{"compound": "YbBr2", "space_group": "Pbca", "method": "r²SCAN+rVV10 shifted to the HSE06 gap", "direct absorption onset at α = 1 μm⁻¹ [eV]": 3.70, "calculated excess of the optical onset over the energy gap [eV]": 0.39, "direct absorption onset at α = 10 μm⁻¹ [eV]": 3.82, "direct absorption coefficient at 589 nm [per μm]": 0.00, "ideal PCE at 0.5 μm absorber thickness (direct transitions only) [%]": 0.9}
{"compound": "Na2Cu(SO4)2·2H2O", "space_group": "P2_1/c", "method": "r²SCAN shifted to the HSE06 gap", "direct absorption onset at α = 1 μm⁻¹ [eV]": 4.26, "calculated excess of the optical onset over the energy gap [eV]": 0.02, "direct absorption onset at α = 10 μm⁻¹ [eV]": 5.22, "direct absorption coefficient at 589 nm [per μm]": 0.00, "ideal PCE at 0.5 μm absorber thickness (direct transitions only) [%]": 0.0}
{"compound": "BaFeSi4O10", "space_group": "P4/nmm", "method": "r²SCAN+U shifted to the HSE06 gap", "direct absorption onset at α = 1 μm⁻¹ [eV]": 4.80, "calculated excess of the optical onset over the energy gap [eV]": 0.74, "direct absorption onset at α = 10 μm⁻¹ [eV]": 6.60, "direct absorption coefficient at 589 nm [per μm]": 0.00, "ideal PCE at 0.5 μm absorber thickness (direct transitions only) [%]": 0.0}
{"compound": "K2WO2F4", "space_group": "C2/m", "method": "r²SCAN shifted to the HSE06 gap", "direct absorption onset at α = 1 μm⁻¹ [eV]": 4.31, "calculated excess of the optical onset over the energy gap [eV]": 0.13, "direct absorption onset at α = 10 μm⁻¹ [eV]": 5.85, "direct absorption coefficient at 589 nm [per μm]": 0.00, "ideal PCE at 0.5 μm absorber thickness (direct transitions only) [%]": 0.0}
{"compound": "Tl3In(AsO4)2", "space_group": "C2/m", "method": "r²SCAN shifted to the HSE06 gap", "direct absorption onset at α = 1 μm⁻¹ [eV]": 3.76, "calculated excess of the optical onset over the energy gap [eV]": 0.07, "direct absorption onset at α = 10 μm⁻¹ [eV]": 4.04, "direct absorption coefficient at 589 nm [per μm]": 0.00, "ideal PCE at 0.5 μm absorber thickness (direct transitions only) [%]": 0.4}
{"compound": "C2H5O3Re", "space_group": "P2_1/c", "method": "r²SCAN+rVV10 shifted to the HSE06 gap", "direct absorption onset at α = 1 μm⁻¹ [eV]": 5.12, "calculated excess of the optical onset over the energy gap [eV]": 0.07, "direct absorption onset at α = 10 μm⁻¹ [eV]": 5.21, "direct absorption coefficient at 589 nm [per μm]": 0.00, "ideal PCE at 0.5 μm absorber thickness (direct transitions only) [%]": 0.0}
{"compound": "CsPbInBr6", "space_group": "P312", "method": "r²SCAN+rVV10 shifted to the HSE06 gap", "direct absorption onset at α = 1 μm⁻¹ [eV]": 3.77, "calculated excess of the optical onset over the energy gap [eV]": 0.24, "direct absorption onset at α = 10 μm⁻¹ [eV]": 4.70, "direct absorption coefficient at 589 nm [per μm]": 0.00, "ideal PCE at 0.5 μm absorber thickness (direct transitions only) [%]": 0.2}
{"compound": "Ba3CuTa2O9", "space_group": "C2/m", "method": "r²SCAN shifted to the HSE06 gap", "direct absorption onset at α = 1 μm⁻¹ [eV]": 3.73, "calculated excess of the optical onset over the energy gap [eV]": 0.10, "direct absorption onset at α = 10 μm⁻¹ [eV]": 4.64, "direct absorption coefficient at 589 nm [per μm]": 0.00, "ideal PCE at 0.5 μm absorber thickness (direct transitions only) [%]": 0.4}
{"compound": "La3MgAlSe7", "space_group": "P6_3", "method": "r²SCAN+rVV10 shifted to the HSE06 gap", "direct absorption onset at α = 1 μm⁻¹ [eV]": 3.23, "calculated excess of the optical onset over the energy gap [eV]": 0.34, "direct absorption onset at α = 10 μm⁻¹ [eV]": 3.56, "direct absorption coefficient at 589 nm [per μm]": 0.00, "ideal PCE at 0.5 μm absorber thickness (direct transitions only) [%]": 2.2}
{"compound": "KYb(C2O4)2·4H2O", "space_group": "C2/c", "method": "r²SCAN+rVV10 shifted to the HSE06 gap", "direct absorption onset at α = 1 μm⁻¹ [eV]": 4.82, "calculated excess of the optical onset over the energy gap [eV]": 0.20, "direct absorption onset at α = 10 μm⁻¹ [eV]": 5.36, "direct absorption coefficient at 589 nm [per μm]": 0.00, "ideal PCE at 0.5 μm absorber thickness (direct transitions only) [%]": 0.0}
{"compound": "PH4At", "space_group": "P4/nmm", "method": "r²SCAN shifted to the HSE06 gap with spin–orbit coupling", "direct absorption onset at α = 1 μm⁻¹ [eV]": 3.36, "calculated excess of the optical onset over the energy gap [eV]": 0.06, "direct absorption onset at α = 10 μm⁻¹ [eV]": 3.71, "direct absorption coefficient at 589 nm [per μm]": 0.00, "ideal PCE at 0.5 μm absorber thickness (direct transitions only) [%]": 1.9}
{"compound": "KLi2CrH6", "space_group": "Pnnm", "method": "r²SCAN shifted to the HSE06 gap", "direct absorption onset at α = 1 μm⁻¹ [eV]": 4.16, "calculated excess of the optical onset over the energy gap [eV]": 0.22, "direct absorption onset at α = 10 μm⁻¹ [eV]": 4.57, "direct absorption coefficient at 589 nm [per μm]": 0.00, "ideal PCE at 0.5 μm absorber thickness (direct transitions only) [%]": 0.0}
{"compound": "AgTaF6", "space_group": "P-31c", "method": "r²SCAN shifted to the HSE06 gap", "direct absorption onset at α = 1 μm⁻¹ [eV]": 5.48, "calculated excess of the optical onset over the energy gap [eV]": 0.05, "direct absorption onset at α = 10 μm⁻¹ [eV]": 5.60, "direct absorption coefficient at 589 nm [per μm]": 0.00, "ideal PCE at 0.5 μm absorber thickness (direct transitions only) [%]": 0.0}
{"compound": "BiAsO4", "space_group": "Cmcm", "method": "r²SCAN shifted to the HSE06 gap", "direct absorption onset at α = 1 μm⁻¹ [eV]": 5.00, "calculated excess of the optical onset over the energy gap [eV]": 0.22, "direct absorption onset at α = 10 μm⁻¹ [eV]": 5.13, "direct absorption coefficient at 589 nm [per μm]": 0.00, "ideal PCE at 0.5 μm absorber thickness (direct transitions only) [%]": 0.0}
{"compound": "CaMn(SO4)2", "space_group": "C2/m", "method": "r²SCAN+U shifted to the HSE06 gap", "direct absorption onset at α = 1 μm⁻¹ [eV]": 7.03, "calculated excess of the optical onset over the energy gap [eV]": 0.84, "direct absorption onset at α = 10 μm⁻¹ [eV]": 8.07, "direct absorption coefficient at 589 nm [per μm]": 0.00, "ideal PCE at 0.5 μm absorber thickness (direct transitions only) [%]": 0.0}
{"compound": "K4NdAc3S8", "space_group": "R-3m", "method": "r²SCAN+rVV10 shifted to the HSE06 gap", "remark": "4f levels left out", "direct absorption onset at α = 1 μm⁻¹ [eV]": 3.71, "calculated excess of the optical onset over the energy gap [eV]": 0.18, "direct absorption onset at α = 10 μm⁻¹ [eV]": 3.92, "direct absorption coefficient at 589 nm [per μm]": 0.00, "ideal PCE at 0.5 μm absorber thickness (direct transitions only) [%]": 0.5}
{"compound": "C12H12N2S2", "space_group": "P21/c", "method": "r²SCAN+rVV10 shifted to the HSE06 gap", "direct absorption onset at α = 1 μm⁻¹ [eV]": 3.86, "calculated excess of the optical onset over the energy gap [eV]": 0.19, "direct absorption onset at α = 10 μm⁻¹ [eV]": 3.89, "direct absorption coefficient at 589 nm [per μm]": 0.00, "ideal PCE at 0.5 μm absorber thickness (direct transitions only) [%]": 0.1}
{"compound": "NiCr3(OH)6Cl2", "space_group": "R-3m", "method": "r²SCAN+U shifted to the HSE06 gap", "direct absorption onset at α = 1 μm⁻¹ [eV]": 3.80, "calculated excess of the optical onset over the energy gap [eV]": 0.09, "direct absorption onset at α = 10 μm⁻¹ [eV]": 4.68, "direct absorption coefficient at 589 nm [per μm]": 0.00, "ideal PCE at 0.5 μm absorber thickness (direct transitions only) [%]": 0.2}
{"compound": "C8H10N4O5", "space_group": "P-1", "method": "r²SCAN+rVV10 shifted to the HSE06 gap", "direct absorption onset at α = 1 μm⁻¹ [eV]": 4.24, "calculated excess of the optical onset over the energy gap [eV]": 0.09, "direct absorption onset at α = 10 μm⁻¹ [eV]": 4.81, "direct absorption coefficient at 589 nm [per μm]": 0.00, "ideal PCE at 0.5 μm absorber thickness (direct transitions only) [%]": 0.0}
{"compound": "RbCaIBr2", "space_group": "P4mm", "method": "r²SCAN+rVV10 shifted to the HSE06 gap", "direct absorption onset at α = 1 μm⁻¹ [eV]": 5.35, "calculated excess of the optical onset over the energy gap [eV]": 0.26, "direct absorption onset at α = 10 μm⁻¹ [eV]": 5.73, "direct absorption coefficient at 589 nm [per μm]": 0.00, "ideal PCE at 0.5 μm absorber thickness (direct transitions only) [%]": 0.0}
{"compound": "Cs2Cu3NiF10", "space_group": "P-1", "method": "r²SCAN+U shifted to the HSE06 gap", "direct absorption onset at α = 1 μm⁻¹ [eV]": 4.38, "calculated excess of the optical onset over the energy gap [eV]": 0.12, "direct absorption onset at α = 10 μm⁻¹ [eV]": 4.57, "direct absorption coefficient at 589 nm [per μm]": 0.00, "ideal PCE at 0.5 μm absorber thickness (direct transitions only) [%]": 0.0}
{"compound": "BaSb2O6", "space_group": "P-31m", "method": "r²SCAN shifted to the HSE06 gap", "direct absorption onset at α = 1 μm⁻¹ [eV]": 5.36, "calculated excess of the optical onset over the energy gap [eV]": 0.53, "direct absorption onset at α = 10 μm⁻¹ [eV]": 5.69, "direct absorption coefficient at 589 nm [per μm]": 0.00, "ideal PCE at 0.5 μm absorber thickness (direct transitions only) [%]": 0.0}
{"compound": "(NH4)2Cu3(PO3F)4", "space_group": "P2_1/c", "method": "r²SCAN+rVV10 shifted to the HSE06 gap", "direct absorption onset at α = 1 μm⁻¹ [eV]": 4.16, "calculated excess of the optical onset over the energy gap [eV]": 0.00, "direct absorption onset at α = 10 μm⁻¹ [eV]": 4.16, "direct absorption coefficient at 589 nm [per μm]": 0.00, "ideal PCE at 0.5 μm absorber thickness (direct transitions only) [%]": 0.0}
{"compound": "C2H7K2NO13V2", "space_group": "P-1", "method": "r²SCAN+U+rVV10 shifted to the HSE06 gap", "direct absorption onset at α = 1 μm⁻¹ [eV]": 4.19, "calculated excess of the optical onset over the energy gap [eV]": 0.00, "direct absorption onset at α = 10 μm⁻¹ [eV]": 4.35, "direct absorption coefficient at 589 nm [per μm]": 0.00, "ideal PCE at 0.5 μm absorber thickness (direct transitions only) [%]": 0.0}
{"compound": "KBaB5O9", "space_group": "P2_1/c", "method": "r²SCAN shifted to the HSE06 gap", "direct absorption onset at α = 1 μm⁻¹ [eV]": 7.27, "calculated excess of the optical onset over the energy gap [eV]": 0.62, "direct absorption onset at α = 10 μm⁻¹ [eV]": 8.21, "direct absorption coefficient at 589 nm [per μm]": 0.00, "ideal PCE at 0.5 μm absorber thickness (direct transitions only) [%]": 0.0}
{"compound": "SmErNCl3", "space_group": "C2/m", "method": "r²SCAN+rVV10 shifted to the HSE06 gap", "remark": "4f levels left out", "direct absorption onset at α = 1 μm⁻¹ [eV]": 4.00, "calculated excess of the optical onset over the energy gap [eV]": 0.90, "direct absorption onset at α = 10 μm⁻¹ [eV]": 4.67, "direct absorption coefficient at 589 nm [per μm]": 0.00, "ideal PCE at 0.5 μm absorber thickness (direct transitions only) [%]": 0.0}
{"compound": "PbThV2O8", "space_group": "I-4m2", "method": "r²SCAN shifted to the HSE06 gap", "direct absorption onset at α = 1 μm⁻¹ [eV]": 3.92, "calculated excess of the optical onset over the energy gap [eV]": 0.52, "direct absorption onset at α = 10 μm⁻¹ [eV]": 4.06, "direct absorption coefficient at 589 nm [per μm]": 0.00, "ideal PCE at 0.5 μm absorber thickness (direct transitions only) [%]": 0.1}
{"compound": "TlGaUCl6", "space_group": "P-31c", "method": "r²SCAN+U shifted to the HSE06 gap", "direct absorption onset at α = 1 μm⁻¹ [eV]": 3.53, "calculated excess of the optical onset over the energy gap [eV]": 0.83, "direct absorption onset at α = 10 μm⁻¹ [eV]": 4.41, "direct absorption coefficient at 589 nm [per μm]": 0.00, "ideal PCE at 0.5 μm absorber thickness (direct transitions only) [%]": 2.1}
{"compound": "FrNa2SbS4", "space_group": "I-42m", "method": "r²SCAN+rVV10 shifted to the HSE06 gap", "direct absorption onset at α = 1 μm⁻¹ [eV]": 3.57, "calculated excess of the optical onset over the energy gap [eV]": 0.11, "direct absorption onset at α = 10 μm⁻¹ [eV]": 3.82, "direct absorption coefficient at 589 nm [per μm]": 0.00, "ideal PCE at 0.5 μm absorber thickness (direct transitions only) [%]": 1.0}
{"compound": "KSrLaBr6", "space_group": "P-31c", "method": "r²SCAN+rVV10 shifted to the HSE06 gap", "direct absorption onset at α = 1 μm⁻¹ [eV]": 5.74, "calculated excess of the optical onset over the energy gap [eV]": 0.16, "direct absorption onset at α = 10 μm⁻¹ [eV]": 6.16, "direct absorption coefficient at 589 nm [per μm]": 0.00, "ideal PCE at 0.5 μm absorber thickness (direct transitions only) [%]": 0.0}
{"compound": "Ti2(PO4)2(SO4)", "space_group": "Cc", "method": "r²SCAN shifted to the HSE06 gap", "direct absorption onset at α = 1 μm⁻¹ [eV]": 4.47, "calculated excess of the optical onset over the energy gap [eV]": 0.09, "direct absorption onset at α = 10 μm⁻¹ [eV]": 4.66, "direct absorption coefficient at 589 nm [per μm]": 0.00, "ideal PCE at 0.5 μm absorber thickness (direct transitions only) [%]": 0.0}
{"compound": "FrRb4I5", "space_group": "R-3m", "method": "r²SCAN shifted to the HSE06 gap with spin–orbit coupling", "direct absorption onset at α = 1 μm⁻¹ [eV]": 4.50, "calculated excess of the optical onset over the energy gap [eV]": 0.03, "direct absorption onset at α = 10 μm⁻¹ [eV]": 5.31, "direct absorption coefficient at 589 nm [per μm]": 0.00, "ideal PCE at 0.5 μm absorber thickness (direct transitions only) [%]": 0.0}